DFT results

Compound  Symmetry  Theory  Result
BeHgS4Zn2  No. 160  MACE-MPA-0 (machine-learned potential)  unit cell volume (hexagonal axes, 24 atoms) 486.7 Å³; volume per atom 20.28 Å³
Cs2Er2PaS6  No. 12  r2SCAN+rVV10  volume of the unit cell (22 atoms) 678.3 Å³; volume per atom 30.83 Å³